Calculated properties

Q: What does Boltzmann transport at a constant relaxation time (r²SCAN's bands fitted to HSE06's, with spin-orbit coupling) give for the silver indium gallium sulfide Ag2InGaS4 [I-4] (temperature: 600, bands: hse06, doping: 19)?
A: The Seebeck coefficient with 10¹⁹ electrons per cm³ at 600 K from the bands alone is -182 μV/K, the conductivity mass with 10¹⁹ electrons per cm³ at 600 K is 0.21 mₑ, the complexity factor with 10¹⁹ electrons per cm³ at 600 K is 0.8, the peak power factor with electrons at 600 K for 10 fs is 4.6 μW/(cm K²), the peak power factor with electrons at 600 K for 10 fs along the best axis is 4.8 μW/(cm K²) and the ratio of the best axis's peak power factor with electrons at 600 K to the worst axis's at that doping is 1.0.